{"formula": "CrAsO4", "sg": "Imma", "xc": "r2SCAN+U", "formation energy [eV/atom]": -1.8, "experiment": "CrAsO4 (phase not stated): formation enthalpy -1062.1 kJ/mol (298.15 K)"}
{"formula": "MgNi4O5(O2)2", "sg": "P2/c, no. 13", "xc": "r2SCAN+U", "shear modulus μ [GPa]": 27, "Young's modulus of elasticity [GPa]": 72}
{"formula": "Mg-Sn compound Mg5Sn3", "sg": "Cmmm, no. 65", "xc": "r2SCAN", "plasma energy [eV]": 4.46, "square root of the mean-square Fermi velocity [×10⁵ m/s]": 7.75, "ρλ [×10⁻¹⁶ Ω m²]": 20.6, "ω_p,min [eV]": 3.89, "largest principal plasma frequency [eV]": 5.12, "product of bulk resistivity and mean free path (ρ_0λ) along the optimal axis [×10⁻¹⁶ Ω m²]": 16.5}
{"formula": "K2MnGeF6", "sg": "R-3, no. 148", "case": "Ag substitutional on Ge, 1 of 4 replaced", "xc": "HSE06", "remark": "doubtful: the cell's symmetry or starting geometry may have kept it from a lower structure", "theoretical electronic gap between occupied and empty levels [eV]": 0.000}